Calculated properties

TaAlCl8 (Cmcm, orthorhombic) / r2SCAN+rVV10 / ΔE_hull: 23 meV/atom / cohesive energy: 3.97 eV per atom / D_calc: 3.05 g/cm3 / DFT+SOC formation energy: -1.710 eV per atom
Ga2InAg (C2/m, monoclinic) / r2SCAN / formation enthalpy: 0.1 eV per atom
AgNa2AsS4 (I-4, tetragonal) / TASK / conduction-band effective mass: 1.23 mₑ
In2CdMgCl6 (P4mm, tetragonal) / r2SCAN+rVV10 / computed electronic band gap: 2.9 eV
Sr2Sn3 (Immm) / r2SCAN / strontium electric field gradient (V_zz): -1.62 ×10²¹ V/m² / asymmetry parameter of the electric field gradient at Sr: 0.89 / unsigned quadrupole coupling constant (QCC) of Sr: 12.0 MHz / Sr NQR frequency ν_NQR (highest line): 1.86 MHz
CuPt5Ti6 (C2/m, monoclinic) / r2SCAN / Drude plasma energy ħΩ_p: 3.74 eV / Fermi-surface rms average of v_F: 3.57 ×10⁵ m/s / ρλ: 13.5 ×10⁻¹⁶ Ω m² / ω_p,min: 3.23 eV / largest principal plasma frequency: 4.25 eV / ρ × λ (best axis): 11.3 ×10⁻¹⁶ Ω m²
Hf5ScN3 (C2/m, monoclinic) / r2SCAN / K_0: 190 GPa
Ni7SbAs2 (I4/mmm) / r2SCAN / L* value: 78 / CIE 1976 a* coordinate: -2 / CIELAB b* (+ yellow, − blue): 15 / CIELAB chroma C*: 15
KNaAl2O9As2 (Pnma, orthorhombic) / r2SCAN / u_rms(O) along a at 298 K: 0.093 Å / root-mean-square displacement of oxygen atoms along b at 298 K: 0.116 Å / root-mean-square displacement of oxygen along the c axis at 298 K: 0.106 Å
Zn4Y3Si2 (C2/m, monoclinic) / r2SCAN / reflectance at a wavelength of 450 nm: 44 % / reflectance at a wavelength of 550 nm: 43 % / reflectance at a wavelength of 633 nm: 51 % / reflectance at a wavelength of 650 nm: 53 %
Ni11HfP (C2/m, monoclinic), neutral vacancy on the Ni sublattice (V(Ni)) (next to 10 Ni), 26-atom supercell / PBEsol (remark: doubtful: two programs disagree under PBEsol) / cell spin magnetic moment: 0.498 μ_B
SnCu2Te3 (Cc, monoclinic), Cc ordering / PET-OMat-S (machine-learned potential) / formation enthalpy: -0.1 eV per atom [expt.: SnCu2Te3 (phase not stated): formation enthalpy -118.7 kJ/mol (298 K, EMF)]